Task: estimate the PBEsol with spin-orbit coupling in second variation result for monoclinic KTcO(AsO4) [C2/c].
Answer: magnetocrystalline anisotropy constant K (PBEsol) 2.28 MJ/m³, magnetocrystalline anisotropy energy (MAE) per magnetic atom calculated with PBEsol 1.511 meV and μ_orb of the most magnetic atom (PBEsol) -0.063 μ_B